With DFT (r2SCAN), we obtain for interstitial He in Ta2S (Pbcm) a binding energy for single-He insertion of -1.52 eV, a ΔV$_{rel}$(He_i) of 6.7 Å³ and a difference in total cell magnetic moment (with minus without one interstitial He atom) of 0.00 μ_B.

With revTPSS, we obtain for a He$_{i}$ center in Sc$_4$Ir$_7$As$_6$ (Im$\bar{3}$m) (remark: in a cell of 17 atoms) a binding energy for single-He insertion of -2.18 eV and a ΔV$_{rel}$(He_i) of 6.5 Å³.